Computed values

SevenNet-0 (machine-learned potential) gives 9R-barium ruthenium trioxide (R-3m, rhombohedral) a cell volume V (hexagonal axes, 45 atoms) of 645.8 Å³.
PBEsol gives CoMo₂NiSi₂ (R-3m, rhombohedral) a volume of the conventional unit cell (hexagonal axes) of 255.9 Å³ and a number of formula units Z of 3.
MACE-MPA-0 (machine-learned potential) predicts that LiBaInSb2 (I-4m2) has a cell volume of 310.2 Å³ and a number of formula units Z of 2.
r2SCAN+rVV10 predicts that Cl₂K₂O₁₄Sr₄Ti₅ (Fmm2, orthorhombic) has a unit cell volume of 1450 Å³ and a number of formula units Z of 4.
r2SCAN gives Al₂Pd₅ (Ibam, orthorhombic) a unit cell volume (Z = 4) of 412.4 Å³ and a volume per atom of 14.73 Å³.
PET-MAD-S 1.6 (machine-learned potential) gives Al₄As₃P (P-43m, cubic) a conventional cell volume of 178.5 Å³, a number of formula units Z of 1 and a volume per atom of 22.32 Å³.
r2SCAN predicts that Ce₂Ni₁₂P₇ (P-6, hexagonal) has a volume of the unit cell of 261.7 Å³, a number of formula units Z of 1 and a volume per atom of 12.46 Å³.
GFN1-xTB (tight binding) gives SnSi3C2Ge2 (P3m1) a unit cell volume of 279.7 Å³, a number of atoms in the cell of 16 and a volume per atom of 17.48 Å³.